Simulation summary

Q: What does r2SCAN+rVV10 give for TaMn2S6 (space group C2/m)?
A: The average distance between Mn and its 6 nearest neighbours is 2.338 Å.